DFT results

r²SCAN+rVV10 predicts that a-P15Ge5Te45Se35 (remark: a learned potential made the glass) has a vibrational entropy at 300 K of 5.32 k_B per atom and a zero-point vibrational energy of 25.2 meV per atom.

PBEsol+DMFT predicts that Ba2Nb3O8 (C2/m) has an electronic heat capacity coefficient of 17.47 mJ/(mol K²).